Computed values

gallium arsenide, point defect Hf_Ga, growth conditions giving the lowest defect formation energy; r2SCAN with HSE06 band edges; formation energy with Fermi level at valence band top (charge +1) 1.32 eV; formation energy with Fermi level at valence band top (charge 0) 2.57 eV; formation energy with Fermi level at valence band top (charge -1) 4.42 eV